compound	space group	system	observed	theory	remark	result
Y4BiAs3	P63/mmc	-	-	r2SCAN+rVV10	-	ΔH_f -1.64 eV/atom
Ba2MgP2	Cmc2_1	-	-	r2SCAN+rVV10	-	P a-axis RMS displacement at 298 K 0.092 Å; root mean square displacement (RMSD) of P along the crystallographic b axis at 298 K 0.102 Å; root-mean-square displacement of phosphorus along the c axis at 298 K 0.103 Å
Ba2NiIr	R3m	-	-	r2SCAN	the magnetic order is undecided	net magnetic moment μ 0.16 μ_B/atom
Y2Al2Ge3	C2/m	-	-	r2SCAN	-	imaginary dielectric function ε_2 (interband only) at 0.5 eV 45; imaginary dielectric function ε_2 (interband only) at 0.75 eV 22; imaginary dielectric function ε_2 (interband only) at 1 eV 15; imaginary dielectric function ε_2 (interband only) at 1.25 eV 17; imaginary dielectric function ε_2 (interband only) at 1.5 eV 19; imaginary dielectric function ε_2 (interband only) at 2 eV 19
Pa-3 PtP2(110) on I-42d ZnSiAs2(110), fit 2	-	-	-	r2SCAN+rVV10 with HSE06 band edges	-	valence band step from ZnSiAs2 to PtP2 -0.224 eV; conduction band step from ZnSiAs2 to PtP2 -0.160 eV
ordered GaP0.2Sb0.8	I-4	-	-	PBEsol	-	ΔH_f -0.16 eV/atom
CaPt2Al2	P4/nmm	-	-	r2SCAN	metallic, and in good metals electrons carry most of the heat	Pugh's ratio B/G 3.79; longitudinal wave speed c_L 4.29 km s⁻¹; S-wave velocity V_S 1.89 km s⁻¹; average elastic wave velocity v_m 2.14 km s⁻¹; Debye temperature T_D 241 K; minimum lattice thermal conductivity 0.64 W m⁻¹ K⁻¹
Ca5GaGe2	I4/mcm	-	-	r2SCAN	-	magnitude of the Ge quadrupole coupling constant 44.7 MHz; highest Ge NQR frequency 7.01 MHz
LuVO3 perovskite	-	-	-	r2SCAN+U	-	O a-axis RMS displacement at 298 K 0.070 Å; root mean square displacement (RMSD) of O along the crystallographic b axis at 298 K 0.076 Å; root-mean-square displacement of oxygen along the c axis at 298 K 0.072 Å
Pd3Pb2S2	R-3m	-	-	r2SCAN	-	N_4d(E_F) of Pd in states/(eV·Pd atom) 0.27; N_6s(E_F) of Pb in states/(eV·Pb atom) 0.043; N_6p(E_F) of Pb in states/(eV·Pb atom) 0.12; N_3p(E_F) of S in states/(eV·S atom) 0.24
YbPdIn2	Cmcm	(001) face, outermost layer In, subsurface YbPd	-	r2SCAN	-	outward relaxation of surface In atoms relative to the slab center -0.05 Å
Rb2KIrF6	Fm-3m	-	-	r2SCAN shifted to the HSE06 gap	-	RI (long-wavelength limit) 1.50; ion-clamped dielectric constant 2.26; index of refraction at 589 nm 1.51; constringence 80; direct-transition absorption onset at α = 1 × 10⁴ cm⁻¹ 8.31 eV; calculated optical absorption onset relative to E_g 3.59 eV
PbGe2Te3	Cm	+2% biaxial strain parallel to (001), zero out-of-plane strain	-	SevenNet-0 (machine-learned potential)	doubtful: it relaxed to a cell whose proportions differ from the given one's by over 8%	strain energy E_s 8.609 meV/atom; average in-plane normal stress (+ tensile, − compressive) 1.054 GPa
LaTh2Si6	P6/mmm	(11-21) face	-	r2SCAN	-	workfunction 3.77 eV
TaRuSi	P-62m	-	TaRuSi (oI36, Ima2): band gap = 0 eV (a metal, no gap)	r2SCAN	-	calculated energy gap including spin-orbit interaction 0.00 eV
tetragonal MgF2(110) with a tetragonal ZnF2(110) overlayer	-	-	-	r2SCAN+rVV10	-	work of separation W_sep 1.63 J/m2; d_min (film–substrate) 1.97 Å; interface dipole potential step ΔV 0.0715 eV